Calculated properties

Ag₂Ga₄Mg₃ (C2/m) by DFT (r2SCAN) → plasma frequency 5.20 eV, rms Fermi velocity 8.24 ×10⁵ m/s, resistivity times mean free path 16.1 ×10⁻¹⁶ Ω m², lowest plasma frequency 4.37 eV, highest plasma frequency 5.80 eV, resistivity times mean free path along best axis 13.5 ×10⁻¹⁶ Ω m²
IrSi₂Zr₂ (P4/mbm) by DFT (r2SCAN) → plasma frequency 2.28 eV, rms Fermi velocity 2.71 ×10⁵ m/s, resistivity times mean free path 28.0 ×10⁻¹⁶ Ω m², lowest plasma frequency 1.72 eV, highest plasma frequency 3.12 eV, resistivity times mean free path along best axis 16.4 ×10⁻¹⁶ Ω m²
Hf₃Pt₁₂Zr (P4/mmm) by DFT (r2SCAN) → plasma frequency 2.17 eV, rms Fermi velocity 7.52 ×10⁵ m/s, resistivity times mean free path 85.7 ×10⁻¹⁶ Ω m², lowest plasma frequency 1.93 eV, highest plasma frequency 2.28 eV, resistivity times mean free path along best axis 78.0 ×10⁻¹⁶ Ω m²
Co₃ErSi₂ (Imma) by DFT (r2SCAN) → plasma frequency 2.63 eV, rms Fermi velocity 3.57 ×10⁵ m/s, resistivity times mean free path 27.4 ×10⁻¹⁶ Ω m², lowest plasma frequency 1.83 eV, highest plasma frequency 3.72 eV, resistivity times mean free path along best axis 15.9 ×10⁻¹⁶ Ω m²
C₅NiRh₂Sr₄ (C2/m) by DFT (r2SCAN) → plasma frequency 1.80 eV, rms Fermi velocity 2.38 ×10⁵ m/s, resistivity times mean free path 41.6 ×10⁻¹⁶ Ω m², lowest plasma frequency 0.65 eV, highest plasma frequency 2.61 eV, resistivity times mean free path along best axis 21.6 ×10⁻¹⁶ Ω m²
PdScZr₂ (I4/mmm) by DFT (r2SCAN) → plasma frequency 3.53 eV, rms Fermi velocity 3.03 ×10⁵ m/s, resistivity times mean free path 13.1 ×10⁻¹⁶ Ω m², lowest plasma frequency 2.67 eV, highest plasma frequency 3.89 eV, resistivity times mean free path along best axis 11.0 ×10⁻¹⁶ Ω m²
TaNbMoMn (F-43m) by DFT (r2SCAN) → plasma frequency 5.66 eV, rms Fermi velocity 7.42 ×10⁵ m/s, resistivity times mean free path 11.9 ×10⁻¹⁶ Ω m², spin polarisation of current -49 %
Ag₃Al₄La₂Sn (P-4m2) by DFT (r2SCAN) → plasma frequency 4.31 eV, rms Fermi velocity 6.47 ×10⁵ m/s, resistivity times mean free path 18.2 ×10⁻¹⁶ Ω m², lowest plasma frequency 2.95 eV, highest plasma frequency 4.85 eV, resistivity times mean free path along best axis 14.8 ×10⁻¹⁶ Ω m²
Au₂SbSr (Cmcm) by DFT (r2SCAN) → plasma frequency 3.84 eV, rms Fermi velocity 5.58 ×10⁵ m/s, resistivity times mean free path 19.7 ×10⁻¹⁶ Ω m², lowest plasma frequency 3.12 eV, highest plasma frequency 4.16 eV, resistivity times mean free path along best axis 16.3 ×10⁻¹⁶ Ω m²
Bi₅La₈Si (I-4) by r2SCAN+rVV10 → plasma frequency 1.40 eV, rms Fermi velocity 1.72 ×10⁵ m/s, resistivity times mean free path 48.2 ×10⁻¹⁶ Ω m², lowest plasma frequency 1.24 eV, highest plasma frequency 1.47 eV, resistivity times mean free path along best axis 43.5 ×10⁻¹⁶ Ω m²
NiBi2 (C2/m) by DFT (r2SCAN) → plasma frequency 4.14 eV, rms Fermi velocity 5.83 ×10⁵ m/s, resistivity times mean free path 17.6 ×10⁻¹⁶ Ω m², lowest plasma frequency 3.43 eV, highest plasma frequency 4.79 eV, resistivity times mean free path along best axis 13.0 ×10⁻¹⁶ Ω m²
V2Ru2Ge (R-3m) by DFT (r2SCAN) → plasma frequency 4.05 eV, rms Fermi velocity 4.39 ×10⁵ m/s, resistivity times mean free path 14.1 ×10⁻¹⁶ Ω m², lowest plasma frequency 4.00 eV, highest plasma frequency 4.15 eV, resistivity times mean free path along best axis 13.8 ×10⁻¹⁶ Ω m²
Ag5Sb4 (I4/mmm) by DFT (r2SCAN) → plasma frequency 5.35 eV, rms Fermi velocity 8.97 ×10⁵ m/s, resistivity times mean free path 16.2 ×10⁻¹⁶ Ω m², lowest plasma frequency 5.03 eV, highest plasma frequency 5.95 eV, resistivity times mean free path along best axis 13.6 ×10⁻¹⁶ Ω m²
Ca₂NiRh₃Sb₄ (P-4m2) by DFT (r2SCAN) → plasma frequency 4.25 eV, rms Fermi velocity 5.18 ×10⁵ m/s, resistivity times mean free path 15.0 ×10⁻¹⁶ Ω m², lowest plasma frequency 2.93 eV, highest plasma frequency 4.78 eV, resistivity times mean free path along best axis 11.5 ×10⁻¹⁶ Ω m²
BCaGa₂Ni₂ (P4/mmm) by DFT (r2SCAN) → plasma frequency 4.57 eV, rms Fermi velocity 5.88 ×10⁵ m/s, resistivity times mean free path 14.2 ×10⁻¹⁶ Ω m², lowest plasma frequency 3.19 eV, highest plasma frequency 5.13 eV, resistivity times mean free path along best axis 11.2 ×10⁻¹⁶ Ω m²
BC₃Y₃ (P4/mmm) by DFT (r2SCAN) → plasma frequency 1.99 eV, rms Fermi velocity 3.85 ×10⁵ m/s, resistivity times mean free path 50.6 ×10⁻¹⁶ Ω m², lowest plasma frequency 1.90 eV, highest plasma frequency 2.16 eV, resistivity times mean free path along best axis 42.3 ×10⁻¹⁶ Ω m²